With LDA, we obtain for orthorhombic Al3MgBa (space group F222) a volume of 24 Å³ per atom.
With r2SCAN, we obtain for orthorhombic GaNaOSe (space group Pmc2_1) a quadrupole coupling size (Ga) of 24.3 MHz, a highest NQR line (Ga) of 12.3 MHz, a field gradient Vzz (O) of 8.63 ×10²¹ V/m², a field gradient's asymmetry (O) of 0.66, a quadrupole coupling size (O) of 5.34 MHz and a highest NQR line (O) of 1.50 MHz.
With r²SCAN+rVV10, we obtain for monoclinic ZrS3 (space group P2_1/m) a mean electron mass of 0.83 electron masses.
Calculations on a (001)-oriented orthorhombic CoCr surface (space group Pmma) (d_slab = 4.3 Å) with PBEsol yield a surface energy of 3.3 J/m².
With r2SCAN, we obtain for type-I clathrate Sn (space group Pm-3n) an energy above hull of 44 meV/atom, a cohesive energy of 3.22 eV/atom, a density of 4.95 g/cm³ and a formation energy with spin-orbit coupling of 0.045 eV/atom. Measurements on Sn (I41/amd) find a cohesive energy of 3.12 eV per atom (0 K). Measurements on Sn (grey, Fd-3m) find a formation enthalpy of -2.1 kJ/mol (relative to white Sn). Measurements on Sn (white tin, I41/amd) find a density of 7.3 g/cm³ (293 K).
Calculations on electrons in Ag2SiTe2Se (space group Cmc21) with r²SCAN with spin–orbit coupling (remark: The undoped crystal's own electrons and holes change the coefficient by 10 μV/K or more up to 10¹⁸ per cm³ at 900 K, and the second set's often at heavier doping and lower temperature too. Those values hang on the gap, and on giving electrons and holes the same relaxation time. r2SCAN usually makes a gap too narrow. HSE06 gives these bands a gap of 1.03 eV) yield a highest power factor over relaxation time (300 K) of 7.1 ×10¹⁰ W/(m K² s), a highest power factor over relaxation time (600 K) of 16 ×10¹⁰ W/(m K² s) and a highest power factor over relaxation time (900 K) of 22 ×10¹⁰ W/(m K² s).
With r2SCAN, we obtain for monoclinic PdSr10 (space group C2/m) a log moment slope with log volume of 1.60 and a hydrostatic bulk modulus of 12.8 GPa.
With r2SCAN, we obtain for Nb4V2C3P3 (space group C2/c) a field gradient Vzz (V) of 1.01 ×10²¹ V/m², a field gradient's asymmetry (V) of 0.83, a quadrupole coupling size (V) of 1.26 MHz and a highest NQR line (V) of 0.251 MHz.